{"formula": "Ta2CrCo3", "sg": "R-3m", "xc": "r2SCAN + spin-orbit coupling", "Ta orbital magnetic moment (spin quantization axis along c) [μ_B]": -0.019, "Cr orbital magnetic moment (spin quantization axis along c) [μ_B]": -0.038, "Co orbital magnetic moment (spin quantization axis along c) [μ_B]": 0.113, "Cr orbital magnetic moment (spin quantization axis along a) [μ_B]": -0.019, "Co orbital magnetic moment (spin quantization axis along a) [μ_B]": 0.114}
{"formula": "orthorhombic TaMnP", "sg": "Pnma", "xc": "r2SCAN + spin-orbit coupling", "Ta orbital magnetic moment (spin quantization axis along c) [μ_B]": 0.004, "Mn orbital magnetic moment (spin quantization axis along c) [μ_B]": 0.067, "orbital magnetic moment of manganese with spins along the b axis [μ_B]": 0.079}
{"formula": "tetragonal CoPd3", "sg": "P4/mmm", "xc": "r2SCAN + spin-orbit coupling", "Co orbital magnetic moment (spin quantization axis along c) [μ_B]": 0.110, "Co orbital magnetic moment (spin quantization axis along a) [μ_B]": 0.086}
{"formula": "cubic HfZrCoIr", "sg": "F-43m", "xc": "r2SCAN + spin-orbit coupling", "Hf orbital magnetic moment (spin quantization axis along a) [μ_B]": -0.005, "Co orbital magnetic moment (spin quantization axis along a) [μ_B]": 0.059, "Ir orbital magnetic moment (spin quantization axis along a) [μ_B]": 0.032}
{"formula": "cubic VZn6", "sg": "Fm-3m", "xc": "r2SCAN + spin-orbit coupling", "V orbital magnetic moment (spin quantization axis along a) [μ_B]": -0.027}
{"formula": "hexagonal Sc2MnRu3", "sg": "P63/mmc", "xc": "r2SCAN + spin-orbit coupling", "Sc orbital magnetic moment (spin quantization axis along a) [μ_B]": 0.001}
{"formula": "Heusler Co2NbAl", "sg": "Fm-3m", "xc": "r2SCAN + spin-orbit coupling", "Co orbital magnetic moment (spin quantization axis along a) [μ_B]": 0.031, "Nb orbital magnetic moment (spin quantization axis along a) [μ_B]": -0.004}
{"formula": "hexagonal Co2ZrIn", "sg": "P63/mmc", "xc": "r2SCAN + spin-orbit coupling", "Co orbital magnetic moment (spin quantization axis along a) [μ_B]": 0.063, "Co orbital magnetic moment (spin quantization axis along c) [μ_B]": 0.057}